Simulation summary

Compound & Symmetry & Method & Remark & Magnetic moment [μB/formula unit] \\
\hline
epsilon-diiron nitride & #162 & r2SCAN & - & 1.9 \\
RbBiO2 & Ima2 & r2SCAN & - & 0.00 \\
YMn2Pb2 & I4/mmm & HISS & not the ground state & 8.50 \\
trigonal La2GeI2 & #164 & vdW-DF-cx & - & 0.00 \\
hexagonal NaFeZn3F9 & #188 & PBE+U & another spin order may be lower & 4.00 \\
α-chromium(III) oxide & - & BLYP & in its own antiferromagnetic order & 0.00 \\
triclinic TlAl7Cr7SnSb8O48 & #1 & r²SCAN+U & the magnetic order is undecided & 14.00 \\
V13Cr3 & Amm2 & r2SCAN & - & 0.00 \\
CrVSiO4F & C2/c & r2SCAN & - & 0.82 \\
tetragonal NbGeSb & #139 & r2SCAN & - & 0.00 \\
tetragonal TlIn3P4 & #121 & r²SCAN+rVV10 & - & 0.00 \\
orthorhombic ThHfV2O9 & #36 & r²SCAN+U & - & 0.00 \\